DFT results

Formula & Symmetry & Method & E(VB) − E(VB−1) [eV] \\
\hline
SiH3F & P21/c & r²SCAN+rVV10 & 0.00 \\
NaCO2Br & C2/m & r²SCAN & 0.00 \\
TlNaP2O7 & #2 & r²SCAN & 0.06 \\
Hg2As3Br & #15 & r²SCAN+rVV10 & 0.00 \\
C8H36N4O16P4 & P-1 & r²SCAN+rVV10 & 0.07 \\
CaGa6Se10 & C2 & r²SCAN+rVV10 & 0.06 \\
LiNaCO3 & #189 & r²SCAN & 0.08 \\
Ra2CeO4 & Pbam & r²SCAN & 0.00 \\
YAsO3 & #11 & r²SCAN & 0.00 \\
C17H12Cl2N2O2Pb & #2 & r²SCAN+rVV10 & 0.12 \\
Hg2Cd3SeS4 & I-4m2 & r²SCAN+rVV10 & 0.00 \\
SrSeO4 & I41/a & r²SCAN & 0.00 \\